Simulation summary

Calculations on Y$_{2}$Pd$_{2}$Sn (space group Immm, No. 71) with r2SCAN yield a colour CIELAB (L*) of 76, a colour CIELAB (a*) of 2, a colour CIELAB (b*) of 13 and a colour CIELAB (C*) of 13.
With r2SCAN+rVV10, we obtain for fluorite CaF$_{2}$(111) on orthorhombic PtF$_{4}$(110) a work of separation of 0.975 J/m², a shortest distance across of 1.94 Å and an interface dipole of -1.68 eV.
With r2SCAN+U+rVV10, we obtain for Rb$_{3}$V$_{2}$Cl$_{9}$ (space group P6$_{3}$/mmc, No. 194) a nearest neighbours (V–Cl) of 2.30 Å and a nearest neighbours (Rb–Cl) of 3.47 Å.
With r2SCAN, we obtain for HfTi4B4C3 (space group P-3m1) a resistivity at 300 K of 8.8 μΩ cm.
Calculations on Ti3Se4 (space group C2/m) (+1.2% shear strain between [010] and [001]) with r2SCAN-L yield a density of states within about 0.2 eV of the Fermi level of 0.712 states/eV per atom and a spin polarisation near the Fermi level of 23.86 %.
Calculations on SnVO$_{4}$ (space group Cmmm, No. 65) (start: r²SCAN) with G0W0 from r2SCAN yield a band gap by G0W0 from r2SCAN of 1.46 eV, a least direct gap within one spin by G0W0 from r2SCAN of 1.57 eV, a splitting of the conduction edge between the spins by G0W0 from r2SCAN of 0.64 eV and a splitting of the valence edge between the spins by G0W0 from r2SCAN of 1.58 eV.
Calculations on ordered Mg$_{0.2}$Hg$_{0.8}$Se$_{0.8}$Te$_{0.2}$ (space group I-4m2, No. 119) (under biaxial strain of +3.6% in the (001) plane, other dimensions fixed) with PBEsol yield an energy relative to the unstrained cell of 22.74 meV/atom and a mean in-plane stress, positive in tension of 3.181 GPa.
Calculations on Ca$_{2}$Rh$_{5}$GeSi$_{2}$ (space group P4/mbm, No. 127) with r2SCAN yield an electrons per atom (filled shells, Rh 4d) of 8.6, a band centre from the Fermi level (filled shells, Rh 4d) of -2.74 eV, an electrons per atom (filled shells, Ge 4s) of 1.5, a band centre from the Fermi level (filled shells, Ge 4s) of -9.15 eV, an electrons per atom (filled shells, Ge 4p) of 2.9 and a band centre from the Fermi level (filled shells, Ge 4p) of -3.53 eV.
Calculations on ScIn2AlO6 (space group R3) with r2SCAN yield an electron effective mass of 0.36 m_e.
Calculations on Ni2TbP2 (space group I4/mmm, #139) with r2SCAN yield an elastic constant (C11) of 287 GPa, an elastic constant (C12) of 73.5 GPa, an elastic constant (C13) of 111 GPa, an elastic constant (C33) of 255 GPa, an elastic constant (C44) of 116 GPa and an elastic constant (C66) of 68.0 GPa.
Calculations on substitutional silicon on the vanadium site (Si$_\text{V}$) in K$_{3}$VO$_{3}$S (space group P2$_{1}$/m, No. 11) with r2SCAN with HSE06 band edges yield a zero phonon line (electron capture at charge 0) of 3.24 eV, a relaxation energy (electron capture at charge 0) of 0.67 eV, a mean phonon energy (electron capture at charge 0) of 41 meV, a lower bound on the Huang Rhys factor (electron capture at charge 0) of 16.3, a classical barrier to nonradiative capture (electron capture at charge 0) of 2.46 eV and an emission peak if radiative (electron capture at charge 0) of 2.57 eV.
With r2SCAN with HSE06 band edges, we obtain for substitutional chlorine on the oxygen site (Cl$_\text{O}$) in scheelite ScVO$_{4}$ (remark: further charges may be stable) an emission width at 300 K (hole capture at charge 0) of 0.60 eV.
With r2SCAN, we obtain for Pd$_{7}$Au$_{5}$ (space group C2/m, No. 12) a states at the Fermi level of 1.00 per eV per atom.
With r2SCAN, we obtain for Hf2ZrN4 (space group Cmcm) (at 300 K) a lattice thermal conductivity within one 100 nm grain (a) of 16 W/(m K), a lattice thermal conductivity within one 100 nm grain (b) of 5.8 W/(m K) and a lattice thermal conductivity within one 100 nm grain (c) of 5.6 W/(m K).
With r2SCAN, we obtain for half-Heusler ZrRuTe a rms displacement along one axis at 0 K (Zr) of 0.034 Å, a rms displacement along one axis at 0 K (Ru) of 0.033 Å and a rms displacement along one axis at 0 K (Te) of 0.032 Å.
Calculations on Sc$_{2}$Rh$_{3}$Ir$_{3}$B$_{4}$ (space group P2/m, No. 10) with r2SCAN yield a sizes of spin moments (with spin-orbit coupling, Sc) of 0.25 μB.